When electron transport in Cu2HgSnS4 (Pmn2_1, orthorhombic) is calculated with r2SCAN + SOC (remark: The undoped crystal's own electrons and holes change the coefficient by 10 μV/K or more up to 10¹⁸ per cm³ at 300 K, up to 10¹⁹ at 600 K and up to 10¹⁹ at 900 K, and the second set's often at heavier doping and lower temperature too. Those values hang on the gap, and on giving electrons and holes the same relaxation time. r2SCAN usually makes a gap too narrow. HSE06 gives these bands a gap of 0.74 eV), the absolute Seebeck coefficient S(T = 900 K) at doping level N = 1e+18 cm⁻³ is -74 μV/K, the absolute Seebeck coefficient S(T = 900 K) at doping level N = 1e+19 cm⁻³ is -86 μV/K and the absolute Seebeck coefficient S(T = 900 K) at doping level N = 1e+20 cm⁻³ is -77 μV/K.